CsKNaH2F (I4mm) by GGA-PBEsol -> one-third of the trace of the high-frequency dielectric tensor 2.631, directionally averaged long-wavelength refractive index 1.622, birefringence (ne − no) -0.013
Ag2 Ba1 O7 Pa2 (Immm) by r²SCAN -> NN Pa–O separation 2.11 Å, NN Ag–O separation 2.29 Å, NN Ba–O separation 2.89 Å
P1 Pt5 Ti1 (P4/mmm), +1.5% shear strain between [110] and [001] by r²SCAN -> lowest Γ-point phonon frequency excluding acoustic modes (imaginary reported as negative) 69.31 1/cm
Ag2 Cl9 Cs3 Pd1 (P-3m1) by r2SCAN+rVV10 -> free-carrier plasma frequency 1.33 eV, rms electron group velocity at EF 3.07 ×10⁵ m/s, figure of merit ρ0λ 88.8 ×10⁻¹⁶ Ω m², smallest principal plasma frequency 1.33 eV, max. plasma freq. 1.35 eV, product of bulk resistivity and mean free path (ρ0λ) along the optimal axis 85.4 ×10⁻¹⁶ Ω m²
Au1 Rh2 Zn9 (P4/mmm) by r²SCAN -> imaginary part of the interband dielectric function at 0.5 eV 96, imaginary part of the interband dielectric function at 0.75 eV 62, imaginary part of the interband dielectric function at 1 eV 60, imaginary part of the interband dielectric function at 1.25 eV 29, imaginary part of the interband dielectric function at 1.5 eV 17, imaginary part of the interband dielectric function at 2 eV 12
Ge1 Pt1 Ti1 (P-6m2) by DFT-LDA -> density of electronic states g(E) within roughly 0.4 eV on either side of the Fermi level 0.595 states/eV per atom
Ga2AlSb3 (I-4m2), holes by r2SCAN + SOC (remark: The undoped crystal's own electrons and holes change the coefficient by 10 μV/K or more up to 10¹⁹ per cm³ at 900 K, and the second set's often at heavier doping and lower temperature too. Those values hang on the gap, and on giving electrons and holes the same relaxation time. r2SCAN usually makes a gap too narrow. HSE06 gives these bands a gap of 0.96 eV) -> largest ratio of power factor to scattering time at 600 K 17 ×10¹⁰ W/(m K² s), largest ratio of power factor to scattering time at 900 K 35 ×10¹⁰ W/(m K² s)
Ir1 Li1 Sn4 (I4/mcm) by r²SCAN -> EFG Vzz (Li) -0.16 ×10²¹ V/m², EFG asymmetry parameter η at the Li site 0.00, absolute value of the nuclear quadrupole coupling constant of lithium 0.157 MHz, highest zero-field quadrupole resonance frequency of the Li nuclei 0.078 MHz, EFG Vzz (Sn) -7.06 ×10²¹ V/m², EFG asymmetry parameter η at the Sn site 0.88
Ga4Se3S (C2/m), sheet, 2 layers by rVV10 -> cleaving energy 0.32 J/m²
Ba1 Ge1 S4 Si1 (P21/m), at 600 K by r2SCAN+rVV10 -> median group speed of heat-carrying modes in the direction of poorest heat conduction 1.7 km/s, median lifetime of phonons carrying heat along the worst-conducting direction 8.7 ps
magnesium (Mg) (I4/mmm) by r²SCAN (remark: elastically unstable) -> elastic stiffness constant C11 37.0 GPa, elastic stiffness constant C12 41.3 GPa, elastic stiffness constant C13 37.4 GPa, elastic stiffness constant C33 46.6 GPa, elastic stiffness constant C44 36.1 GPa, elastic stiffness constant C66 36.5 GPa
Au3 O3 Y1 (P1) by r²SCAN -> largest atom-resolved magnetic moment 0.16 μ_B, Js 0.01 T, absolute value of the spin polarization at EF 7 %, energy of the lowest non-ferromagnetic order relative to the ferromagnetic state 23 meV per magnetic atom
copper diselenide (CuSe2) (P63/mmc) by r²SCAN -> real relative permittivity (n² − k²) at 633 nm 3.3, Im(ε) at 633 nm 16
C18H15BrO3 (P21) by r2SCAN+rVV10 -> hull distance 229 meV per atom, E_coh 5.10 eV per atom, ρ 1.59 g/cm³
cubic cobalt hexafluorozirconate (Fm-3m) by r²SCAN -> net magnetic moment μ 0.00 μB/atom
sinoite (disilicon dinitride oxide), nearest-neighbor Al_{Si}–Al_{Si} pair by PBE0 -> pair binding energy (positive means attraction) for (Al_{Si}–Al_{Si})^+ formed from Al_{Si}^0 + Al_{Si}^+ 0.25 eV, pair binding energy (positive means attraction) for (Al_{Si}–Al_{Si})^0 formed from Al_{Si}^0 + Al_{Si}^0 0.29 eV, pair binding energy (positive means attraction) for (Al_{Si}–Al_{Si})^- formed from Al_{Si}^- + Al_{Si}^0 0.35 eV, pair binding energy (positive means attraction) for (Al_{Si}–Al_{Si})^2- formed from Al_{Si}^- + Al_{Si}^- -0.89 eV
sulfur dioxide (SO2) (P212121), at 4 GPa by r2SCAN+D3(BJ) -> lowest Γ-point phonon frequency excluding acoustic modes (imaginary reported as negative) 86.15 1/cm
As1 Ca2 P1 S6 (R3), -1% biaxial strain in the (0001) plane by DFT-LDA -> total energy per atom referenced to zero strain 1.423 meV per atom, mean in-plane stress σ∥ (positive = tensile) -1.048 GPa
Lu6 O12 W1 (R-3) by r²SCAN -> EFG Vzz (Lu) -30.0 ×10²¹ V/m², EFG asymmetry parameter η at the Lu site 0.36, absolute value of the nuclear quadrupole coupling constant of lutetium 2531 MHz, highest zero-field quadrupole resonance frequency of the Lu nuclei 535 MHz, EFG Vzz (W) 15.0 ×10²¹ V/m², EFG asymmetry parameter η at the W site 0.00
quadruple perovskite SmCu3Mn4O12 by r2SCAN+U -> unscreened Drude plasma frequency ħω_p 2.06 eV, total solar absorptance of an opaque surface 75 %, VLT (10 nm film) 69 %, average interband contribution to Im(ε) in the 800–2500 nm range 2.0
Cu1 Ga2 Ni2 (P4/mbm) by r²SCAN -> elastic stiffness constant C11 194 GPa, elastic stiffness constant C12 152 GPa, elastic stiffness constant C13 132 GPa, elastic stiffness constant C33 214 GPa, elastic stiffness constant C44 80.0 GPa, elastic stiffness constant C66 47.1 GPa
ZnGe2F6 (C2/c) by r²SCAN -> mean Bader basin volume V_Bader of Zn 8.8 Å3, mean Bader basin volume V_Bader of Ge 17.8 Å3, mean Bader basin volume V_Bader of F 14.6 Å3
CsTmCdTe3 (Cmcm) by HSE06, corrected for spin-orbit coupling -> ΔEf -1.24 eV per atom
Ag1 Al3 Ca3 Ge2 (P-62m) by r²SCAN -> reflectivity for light of wavelength 450 nm 54 %, reflectivity for light of wavelength 550 nm 61 %, reflectivity for light of wavelength 633 nm 56 %, reflectivity for light of wavelength 650 nm 53 %